Calculated properties

Ir3Pd (space group Pm-3m) by revPBE => unit-cell volume 59.13 Å³, number of formula units Z 1
tantalum pentachloride (space group C2/m) by RPBE (remark: it relaxed far from the starting structure) => unit-cell volume 3056 Å³, number of formula units Z 12, volume per atom 42.44 Å³
ThRu (space group Pm-3m) by r2SCAN+rVV10 => unit-cell volume 44.14 Å³, number of atoms in the cell 2, volume per atom 22.07 Å³
BeHF (space group I-4m2) by r2SCAN => unit-cell volume 261.8 Å³, number of formula units Z 8
Yb2CdS4 thiospinel by LDA => unit-cell volume 1287 Å³, number of atoms in the cell 56
Ca2ZnN2 (space group I4/mmm) by PBEsol => unit-cell volume (Z = 2) 157.0 Å³
MgAl2S4 (space group Fd-3m) by PBE => unit-cell volume 1075 Å³, number of formula units Z 8
CsNiBF6 (space group Imma) by PBE+U => unit-cell volume (36 atoms) 466.6 Å³
Zr2MoCN (space group C2) by PBEsol => unit-cell volume 265.9 Å³, number of formula units Z 4
NbPS (space group Immm) by r2SCAN+rVV10 => unit-cell volume 194.8 Å³, number of atoms in the cell 12
OsBe2 (space group Fd-3m) by PBEsol => unit-cell volume 227.5 Å³, number of atoms in the cell 24
NaCuSe (space group P6_3/mmc) by r2SCAN => unit-cell volume (Z = 2) 118.7 Å³
CuGaAl (space group P4/nmm) by LDA => unit-cell volume (Z = 2) 91.59 Å³
Ca3Al2Ge4 (space group C2/m) by PBEsol => unit-cell volume 391.2 Å³, number of formula units Z 2
Ni7B (space group Pnma) by r2SCAN => unit-cell volume 317.8 Å³, number of atoms in the cell 32
Ta2CrC3 (space group Immm) by MACE-MPA-0 (machine-learned potential) => unit-cell volume 124.4 Å³, number of atoms in the cell 12
AgMnSe2 (space group I-42d) by r2SCAN => unit-cell volume 399.7 Å³, number of atoms in the cell 16
Sn3SiO8 (space group C2/m) by PBEsol => unit-cell volume 263.3 Å³, number of atoms in the cell 24
La8Pt5AuPb2 (space group Fmm2) by r2SCAN => unit-cell volume (64 atoms) 1771 Å³
Cd4BeS5 (space group I-4) by r2SCANh => unit-cell volume 451.2 Å³, number of formula units Z 2, volume per atom 22.56 Å³
Hf3CoRu2B3 (space group Amm2) by PBEsol => unit-cell volume (Z = 2) 221.3 Å³, volume per atom 12.30 Å³
CsSnClBr2 (space group Amm2) by PBEsol => unit-cell volume (Z = 2) 364.9 Å³, volume per atom 36.49 Å³
MgCd8 (space group I4/mmm) by LDA => unit-cell volume (Z = 2) 356.7 Å³
Cs2SeF2Cl4 (space group I4/mmm) by LDA => unit-cell volume (Z = 2) 453.7 Å³, volume per atom 25.21 Å³
Sb2S3 (space group Cm) by r2SCAN => unit-cell volume (Z = 8) 1112 Å³
Pb2SnF6 (space group Cmcm) by r2SCAN+rVV10 => unit-cell volume (36 atoms) 633.2 Å³, volume per atom 17.59 Å³
Co2GaGe2 (space group P-3m1) by MACE-MPA-0 (machine-learned potential) => unit-cell volume 68.44 Å³, number of atoms in the cell 5
RbLiPaCl6 (space group P-31c) by r2SCAN+rVV10 => unit-cell volume 563.9 Å³, number of formula units Z 2
B2 NiAl (space group Pm-3m) by PBEsol => unit-cell volume (2 atoms) 23.45 Å³
ZrMnSi2 (space group Immm) by PBEsol => unit-cell volume (48 atoms) 680.6 Å³
CsK2TlCl4 (space group P2/m) by HSE06 => unit-cell volume 282.9 Å³, number of atoms in the cell 8, volume per atom 35.37 Å³
CdHgZn2S4 (space group Fmm2) by HSE06 => unit-cell volume 726.7 Å³, number of formula units Z 4